DFT results

According to DFT-HSE06, Cu3AsSe3S (#8) has a total magnetic moment of 0.00 μB/formula unit. According to DFT-PBEsol, FeCu2In4 (#139) (remark: not the ground state) has a magnetic moment of 1.30 μB/formula unit. At the DFT-r2SCAN level, Ta4MoFe (P4/mmm) (remark: the magnetic order is undecided) shows a total spin moment of 0.00 μB/formula unit. At the DFT-HSE06 level, SrCu7Mn4AlGe3Se16 (#1) shows a net magnetic moment per f.u. of 0.00 μB. According to r2SCAN+rVV10, LiTl2YCl6 (Fm-3m) has a net magnetic moment per f.u. of 0.00 μB. According to DFT-r2SCAN, CdZnSeS (#29) has a net magnetic moment of 0.00 μB per formula unit. At the rev-vdW-DF2 level, PaCF (C2/m) (remark: the magnetic order is undecided) shows a net magnetic moment per f.u. of 0.14 μB. At the LDA+SOC level, CeGa (Cmcm) shows a total spin moment of 0.69 μB per formula unit. According to DFT-HSE06, MnFeTe2 (#115) (remark: other calculations of this phase find no net moment) has a magnetic moment of 6.85 μB per formula unit. At the DFT-r2SCAN level, CoCrSbO6 (P42nm) (remark: other calculations of this phase find no net moment) shows a total spin moment of 2.00 μB per formula unit. At the DFT-r2SCAN level, Ho2Al2Ge3 (#12) (remark: 4f moments left out) shows a total moment μ_tot of 0.00 μB per formula unit. According to r2SCAN+rVV10, CoCuNiSn (F-43m) (remark: another spin order may be lower) has a magnetic moment per formula unit of 1.71 μB. At the LAK level, ε-FeSi (#198) (remark: in its own antiferromagnetic order) shows a magnetic moment of 0.00 μB/formula unit. According to DFT-PBE, LaYTe (#139) has a total moment μ_tot of 0.00 μB per formula unit. At the DFT-r2SCAN level, LaFe3 (#63) shows a net magnetic moment per f.u. of 0.00 μB. According to DFT-PBE, Cs3KSiS4 (#160) has a magnetic moment per formula unit of 0.00 μB.